Simulation summary

crystal, space group, system, method, remark, result
Ti3CuZn2, P4/mmm, -, r2SCAN, -, R at λ = 450 nm 51 %; R at λ = 550 nm 47 %; R at λ = 633 nm 50 %; R at λ = 650 nm 51 %
YAuOTe, P4/nmm, -, r2SCAN, -, hole eff. mass (ab plane) 0.36 m_0; hole effective mass along the c axis 1.6 m_0
CuAuAl, Ama2, -, r2SCAN, -, "perceptual lightness L* 80; CIELAB a* (+ red, − green) 7; yellowness (b*) 3; C* value in CIELAB color space 8"
SrLaCuSi3, Fmmm, -, r2SCAN, -, real part of the dielectric constant at a wavelength of 633 nm 10; imaginary part of the dielectric function at 633 nm 13
melt-quenched amorphous SiO2, -, lithium interstitial (Li_i), HSE06, this method failed its lab check; a learned potential made the glass; HSE06 spreads holes too much in silica, σ of ε(+1/0) − E_VBM over sites 0.28 eV
Ag2CdSnTe2Se2, Fmm2, -, r²SCAN+rVV10, -, vibrational free energy at 50 K 18 meV per atom; vibrational free energy at 100 K 9 meV per atom; vibrational free energy at 200 K -23 meV per atom; vibrational free energy at 298 K -66 meV per atom; vibrational free energy at 600 K -243 meV per atom; vibrational free energy at 1000 K -538 meV per atom
BaCdPH, R-3m, -, r2SCAN, -, energy above the convex hull 0.0 meV per atom; energy of cohesion 2.97 eV per atom; crystallographic density Dx 5.02 g/cc
melt-quenched amorphous silicon aluminum titanium phosphorus oxide (Si0.36Al0.32Ti0.25P0.07O1.875), -, -, r²SCAN+rVV10, a learned potential made the glass, mass density ρm 2.85 g/cc
BaRhGa, P4/nmm, -, r²SCAN+rVV10, -, R at λ = 450 nm 54 %; R at λ = 550 nm 46 %; R at λ = 633 nm 48 %; R at λ = 650 nm 50 %
Fe2Pt3Zn, P4/mmm, -, r2SCAN, -, G 84.7 GPa; Young modulus 224 GPa; Poisson ratio 0.32; crystallographic density Dx 15.1 g/cc; B 211 GPa; universal anisotropy index A^U 0.50
K2MgH4, I4/mmm, -, PBEsol, -, Voigt–Reuss–Hill shear modulus 18.53 GPa; aggregate Young's modulus Y (VRH) 44.40 GPa; second-order elastic constant C11 52.30 GPa; second-order elastic constant C12 13.55 GPa; second-order elastic constant C13 11.49 GPa
Sc2HfCo9, R-3m, -, r2SCAN, -, EFG tensor eigenvalue Vzz for Sc 0.38 ×10²¹ V/m²; Sc-site field-gradient asymmetry parameter 0.00; unsigned quadrupole coupling constant (QCC) of Sc 2.03 MHz; maximum scandium nuclear quadrupole resonance (NQR) frequency 0.435 MHz; EFG tensor eigenvalue Vzz for Hf 21.5 ×10²¹ V/m²; Hf-site field-gradient asymmetry parameter 0.00